[PBE+D3(BJ)] SnSSe in R3m, No. 160: volume of the conventional unit cell (hexagonal axes, Z = 3) = 203.4 Å³
[DFT (r2SCAN)] PaCu2Tl2S4 in C2/m, No. 12: volume of the conventional unit cell = 409.5 Å³, number of formula units Z = 2, volume per atom = 22.75 Å³
[DFT-PBE] AlSc4N5 in C2/m, No. 12: volume of the conventional unit cell = 219.4 Å³, number of formula units Z = 2
[hybrid DFT (HSE06)] Th3P4-type Th3Sb4: volume of the conventional unit cell = 833.0 Å³, number of formula units Z = 4, volume per atom = 29.75 Å³
[hybrid DFT (HSE06)] MgK2H4 in I4/mmm, No. 139: volume of the conventional unit cell (Z = 2) = 218.8 Å³, volume per atom = 15.63 Å³
[DFT-PBEsol] AlBiTi2O6 in R3, No. 146: volume of the conventional unit cell (hexagonal axes) = 328.9 Å³, number of formula units Z = 3
[DFT-PBEsol] PbSnCo4Mn2 in P4/mmm, No. 123: volume of the conventional unit cell = 105.5 Å³, number of atoms in the cell = 8, volume per atom = 13.19 Å³
[DFT (r2SCAN)] VPdCu in P4/nmm: volume of the conventional unit cell = 79.74 Å³, number of atoms in the cell = 6, volume per atom = 13.29 Å³
[DFT-PBEsol] ScYO3 in P3m1, No. 156: volume of the conventional unit cell = 60.53 Å³, number of atoms in the cell = 5
[DFT (r2SCAN)] SnMg2Y in P4/mmm, No. 123: volume of the conventional unit cell (4 atoms) = 95.64 Å³
[GFN1-xTB (tight binding)] rock-salt TiC in Fm-3m, No. 225: volume of the conventional unit cell (8 atoms) = 78.40 Å³
[SevenNet-l3i5 (machine-learned potential)] Cs2CrCl4 in I4/mmm: volume of the conventional unit cell = 455.5 Å³, number of formula units Z = 2, volume per atom = 32.54 Å³
[DFT (r2SCAN)] CdAuLaSb2 in P3m1, No. 156: volume of the conventional unit cell (Z = 1) = 149.6 Å³, volume per atom = 29.92 Å³
[DFT (r2SCAN)] RhO2 in P4_2/mnm, No. 136: volume of the conventional unit cell = 62.12 Å³, number of atoms in the cell = 6
[PET-OMAD-S (machine-learned potential)] Sn2GeSi in I2_12_12_1, No. 24: volume of the conventional unit cell = 439.2 Å³, number of formula units Z = 4
[DFT-PBEsol] ZnCuY in P-62m, No. 189: volume of the conventional unit cell = 162.0 Å³, number of formula units Z = 3, volume per atom = 18.00 Å³
[r²SCAN+U] WTiMn2O6 in P1, No. 1: volume of the conventional unit cell = 113.5 Å³, number of formula units Z = 1
[DFT-PBEsol] V3Ni2Pt3Co in Imm2, No. 44: volume of the conventional unit cell (18 atoms) = 239.3 Å³
[DFT-PBEsol] PtCr3Zr8 in C222, No. 21: volume of the conventional unit cell (24 atoms) = 456.8 Å³, volume per atom = 19.04 Å³
[MACE-MPA-0 (machine-learned potential)] GaInAsSb in Pmm2: volume of the conventional unit cell = 119.2 Å³, number of formula units Z = 1, volume per atom = 29.80 Å³
[MS0] SnAu2Ag2 in P3m1, No. 156: volume of the conventional unit cell (Z = 1) = 100.4 Å³
[DFT-PBEsol] Ga2O3 in P6_3/mmc, No. 194: volume of the conventional unit cell = 102.6 Å³, number of formula units Z = 2
[r²SCAN+U] CrF4 in Cc, No. 9: volume of the conventional unit cell = 730.4 Å³, number of formula units Z = 8
[MACE-MPA-0 (machine-learned potential)] TiHfSi4 in Amm2, No. 38: volume of the conventional unit cell = 182.7 Å³, number of formula units Z = 2